Computed values

| Compound | Space group | Case | Functional | Remark | Work function [eV] |
|---|---|---|---|---|---|
| Ti2NCl2 | P-3m1 | (0001)-oriented surface | r2SCAN+rVV10 | - | 4.36 |
| HfMnGe | P-62m | (20-21)-oriented surface | r²SCAN | - | 4.06 |
| Ti2Si | I4/mcm | (211)-oriented surface | r²SCAN | - | 4.21 |
| Zr3ON | R-3 | (10-11) surface | r²SCAN | - | 2.81 |
| Ti3Ru3AsP2 | Pnma | (101)-oriented surface | r2SCAN+rVV10 | - | 4.18 |
| Zr5Al4 | P6_3/mcm | (10-11)-oriented surface, top layer Zr, then Al | r²SCAN | - | 3.67 |
| Ta5Ru6Ni | Immm | (001) surface, 19.1 Å film | HSE06 | - | 4.81 |
| Y5Ru2 | C2/c | (100)-oriented surface, top layer Y, then Ru | r²SCAN | - | 2.57 |
| BaAg3Zn2 | P6/mmm | (21-30)-oriented surface | r2SCAN+rVV10 | - | 3.13 |
| Ni5Si3 | Amm2 | (120)-oriented surface, no spin | r²SCAN | - | 4.85 |
| La3Bi2Te | P-3m1 | (11-20)-oriented surface, 4.6 Å film | LDA | - | 3.36 |
| Pd4Ni2Ge2Si | Amm2 | (010)-oriented surface, 21.7 Å film | LDA | - | 4.93 |
| RuNiCuAl2 | I4mm | (110)-oriented surface, 4.2 Å film | HISS | - | 4.94 |
| LiO3 | Imm2 | (100) surface, 8.2 Å film | r2SCAN+rVV10 | - | 5.41 |
| HfTa2Al2 | - | (100) film, about 11 Å thick (on the ordered crystal's own axes), with Mg for the outermost Al | PBEsol | - | 3.92 |
| TaPt2 | Pnma | (013)-oriented surface | r²SCAN | - | 5.09 |
| LiMg4RhF12 | Cmm2 | (010)-oriented surface | r²SCAN | - | 7.34 |
| Y2Au6Cd | I4/mmm | (114) surface | r²SCAN | - | 3.98 |
| Mn4Co5Ga | P4/mmm | (100)-oriented surface, top layer 5 Co, then Mn4Ga | r²SCAN | - | 4.05 |
| La2MnPt3Si4 | P-4m2 | (001) surface, ending in half a plane of La over Pt, 2 Si, Pt, La and Si | r²SCAN | - | 1.89 |
| DyCr6Ge6 | Amm2 | (100) surface, ending in Ge over 3 Cr | r²SCAN | - | 4.95 |
| Ti5Ge2N8 | Cmmm | (210)-oriented surface | r²SCAN | - | 3.47 |
| TiPtSi | Pnma | (001)-oriented surface, top layer Pt, then Si | r²SCAN | - | 4.49 |
| Sr4RhO6 | R-3c | (02-21)-oriented surface, top layer O, then Sr2O (out of Sr2O2) and O | r²SCAN | - | 3.04 |
| CaMnFeP2 | I-4m2 | (101)-oriented surface, top layer Mn, then P | r²SCAN | - | 3.82 |
| GdSnO | P4/nmm | (101)-oriented surface, top layer Sn, then O | r²SCAN | - | 3.90 |
| IrZn2Ge | P6_3/mmc | (0001)-oriented surface, 4.1 Å film | LDA+SOC | doubtful | 3.92 |
| ScIrAl5 | P4/mmm | (113)-oriented surface | r²SCAN | - | 4.31 |
| MgAg3Zn3 | - | (0001)-cut slab, about 9 Å thick (on the ordered crystal's own axes) | optPBE-vdW | - | 4.58 |
| hR3-calcium disilicide | - | (0001)-oriented surface, top layer Ca, then Si | r²SCAN | - | 3.64 |
| CaMnB4 | P4/mmm | (201)-oriented surface | r²SCAN | - | 3.32 |
| Ta3C2 | R-3c | (10-11)-oriented surface, 9.0 Å film | PBEsol | - | 3.75 |